Hf2Mn3Al (R-3m), double counting: fixed, kelvin: 600; r2SCAN+DMFT at 600 K with a fixed double counting, paramagnetic; energy gap from paramagnetic DMFT 0.0 eV; largest DMFT instantaneous on-site magnetic moment (z component) 2.22 Bohr magnetons
Fe7B3 (P6_3mc), double counting: fixed, bands: r2scan, kelvin: 600; r2SCAN+DMFT at 600 K with a fixed double counting, paramagnetic; energy gap from paramagnetic DMFT 0.0 eV
ScRh3 (Pm-3m); r2SCAN+DMFT at 600 K with a fixed double counting, paramagnetic; energy gap from paramagnetic DMFT 0.0 eV; DMFT mass enhancement 1.12; electronic specific heat coefficient γ per formula unit from dynamical mean-field theory 7.7 mJ/(mol K²); largest DMFT instantaneous on-site magnetic moment (z component) 1.20 Bohr magnetons; largest long-lived local moment along one axis in paramagnetic DMFT 0.06 Bohr magnetons
NbFe2 (Fd-3m), double counting: fixed, bands: pbesol, kelvin: 600; PBEsol+DMFT at 600 K with a fixed double counting, paramagnetic; energy gap from paramagnetic DMFT 0.0 eV; DMFT mass enhancement 1.98; electronic specific heat coefficient γ per formula unit from dynamical mean-field theory 26.0 mJ/(mol K²); largest long-lived local moment along one axis in paramagnetic DMFT 0.80 Bohr magnetons; largest DMFT instantaneous on-site magnetic moment (z component) 1.99 Bohr magnetons
Ni2MnTe6 (P-31m), double counting: fixed, bands: r2scan, kelvin: 600; r2SCAN+DMFT at 600 K with a fixed double counting, paramagnetic; energy gap from paramagnetic DMFT 0.0 eV; DMFT persistent local moment 3.02 Bohr magnetons; instantaneous local moment (DFT+DMFT) 3.28 Bohr magnetons
Sc3CrC4 (Immm), double counting: fixed, bands: pbesol, kelvin: 600; PBEsol+DMFT at 600 K with a fixed double counting, paramagnetic; energy gap from paramagnetic DMFT 0.0 eV; largest long-lived local moment along one axis in paramagnetic DMFT 1.52 Bohr magnetons; largest DMFT instantaneous on-site magnetic moment (z component) 2.39 Bohr magnetons
Fe6PdCuAl8 (P4/mmm); r2SCAN+DMFT at 600 K with a fixed double counting, paramagnetic; energy gap from paramagnetic DMFT 0.0 eV; largest DMFT instantaneous on-site magnetic moment (z component) 1.67 Bohr magnetons; largest long-lived local moment along one axis in paramagnetic DMFT 0.55 Bohr magnetons
MgMnGe (P4/nmm); r2SCAN+DMFT at 600 K with a fixed double counting, paramagnetic; energy gap from paramagnetic DMFT 0.0 eV; DMFT persistent local moment 2.75 Bohr magnetons
ZrTiCr2Ge2 (P2_1/m), double counting: fixed, bands: pbesol, kelvin: 300; PBEsol+DMFT at 300 K with a fixed double counting, paramagnetic; energy gap from paramagnetic DMFT 0.0 eV; DMFT mass enhancement 2.91; electronic specific heat coefficient γ per formula unit from dynamical mean-field theory 58.6 mJ/(mol K²); largest long-lived local moment along one axis in paramagnetic DMFT 1.35 Bohr magnetons; largest DMFT instantaneous on-site magnetic moment (z component) 2.61 Bohr magnetons
CoPdGe (Cmcm), double counting: fixed, bands: r2scan, kelvin: 600; r2SCAN+DMFT at 600 K with a fixed double counting, paramagnetic; energy gap from paramagnetic DMFT 0.0 eV; largest long-lived local moment along one axis in paramagnetic DMFT 0.64 Bohr magnetons; largest DMFT instantaneous on-site magnetic moment (z component) 1.49 Bohr magnetons
WFe4B2P (I4/mcm), double counting: fixed, bands: pbesol, kelvin: 600; PBEsol+DMFT at 600 K with a fixed double counting, paramagnetic; energy gap from paramagnetic DMFT 0.0 eV; DMFT mass enhancement 2.71; electronic specific heat coefficient γ per formula unit from dynamical mean-field theory 108.4 mJ/(mol K²); largest long-lived local moment along one axis in paramagnetic DMFT 0.95 Bohr magnetons; largest DMFT instantaneous on-site magnetic moment (z component) 1.95 Bohr magnetons
monoclinic MoO2 (P21/c), double counting: following, bands: r2scan, kelvin: 600; r2SCAN+DMFT at 600 K, paramagnetic; energy gap from paramagnetic DMFT 0.0 eV; DMFT mass enhancement 1.17; electronic specific heat coefficient γ per formula unit from dynamical mean-field theory 1.4 mJ/(mol K²); largest long-lived local moment along one axis in paramagnetic DMFT 0.09 Bohr magnetons; largest DMFT instantaneous on-site magnetic moment (z component) 1.60 Bohr magnetons
Hf6Ti20FeC27 (Fm-3m), double counting: fixed, bands: r2scan, kelvin: 600; r2SCAN+DMFT at 600 K with a fixed double counting, paramagnetic; energy gap from paramagnetic DMFT 0.0 eV; largest long-lived local moment along one axis in paramagnetic DMFT 1.07 Bohr magnetons; largest DMFT instantaneous on-site magnetic moment (z component) 1.91 Bohr magnetons
ReMnIr6 (P4/mmm); r2SCAN+DMFT at 600 K with a fixed double counting, paramagnetic; energy gap from paramagnetic DMFT 0.0 eV; largest DMFT instantaneous on-site magnetic moment (z component) 3.38 Bohr magnetons; largest long-lived local moment along one axis in paramagnetic DMFT 3.09 Bohr magnetons
Fe5Co4Ge (C2/m); r2SCAN+DMFT at 600 K with a fixed double counting, paramagnetic; energy gap from paramagnetic DMFT 0.0 eV; largest DMFT instantaneous on-site magnetic moment (z component) 2.68 Bohr magnetons; largest long-lived local moment along one axis in paramagnetic DMFT 2.42 Bohr magnetons
Fe3CoGa (R-3m), double counting: fixed, bands: r2scan, kelvin: 600; r2SCAN+DMFT at 600 K with a fixed double counting, paramagnetic; energy gap from paramagnetic DMFT 0.0 eV; largest long-lived local moment along one axis in paramagnetic DMFT 2.55 Bohr magnetons; largest DMFT instantaneous on-site magnetic moment (z component) 2.76 Bohr magnetons